Simulation summary

[DFT-r2SCAN] CaLa2YFe (P4/mmm): N_3d(EF) of Ca in states/(eV·Ca atom) = 0.48, N_5d(EF) of La in states/(eV·La atom) = 0.85, N_4f(EF) of La in states/(eV·La atom) = 0.10, N_4d(EF) of Y in states/(eV·Y atom) = 0.90, N_3d(EF) of Fe in states/(eV·Fe atom) = 0.38
[r2SCAN+rVV10] AuGeSe3 (P21/c): crystallographic density Dx = 6.78 g cm⁻³, formation energy with respect to competing phases = 82 meV atom⁻¹, cohesive energy (E_coh) = 3.33 eV per atom
[r2SCAN shifted to the HSE06 gap + spin-orbit coupling] BiZn2O2(PO4) (Pnma): static index of refraction (electronic only) = 1.93, ion-clamped dielectric constant = 3.71, n(589 nm) = 1.97, birefringence Δn at long wavelengths = 0.082, Δn at 589 nm = 0.095, Abbe coefficient = 34
[DFT-HSE06] KCaInCl4 (I4mm): theoretical bandgap energy = 4.38 eV
[DFT-r2SCAN] Y2Co2Ga(1 0 0) surface (Cmmm), 5.6 Å film: total magnetic moment per atom = 0.45 μB/atom
[DFT-r2SCAN] ordered Mg0.5Zn0.5Ag (Fm-3m): imaginary part of the interband dielectric function at 0.5 eV = 42, imaginary part of the interband dielectric function at 0.75 eV = 8.7, imaginary part of the interband dielectric function at 1 eV = 3.3, imaginary part of the interband dielectric function at 1.25 eV = 1.6, imaginary part of the interband dielectric function at 1.5 eV = 0.87, imaginary part of the interband dielectric function at 2 eV = 1.6
[DFT-r2SCAN] AcScGeO5 (C2/c): distance to the convex hull = 14 meV atom⁻¹, cohesive energy (E_coh) = 6.33 eV per atom, crystallographic density Dx = 6.28 g cm⁻³, energy of formation including the spin-orbit interaction = -3.125 eV per atom
[r2SCAN with HSE06 band edges] strontium nitride fluoride (Sr2NF) (Fd-3m), O-on-N substitution: ZPL position for hole capture by a center of charge -1 = 1.91 eV, relaxation energy for hole capture in charge state -1 = 0.49 eV, average phonon energy for hole capture in charge state -1 = 36 meV, HR factor S, lower limit (h⁺ capture, charge state -1) = 13.5, ΔEb (classical, nonradiative hole capture, q = -1) = 1.04 eV, PL peak position for radiative hole capture by the -1 charge state = 1.42 eV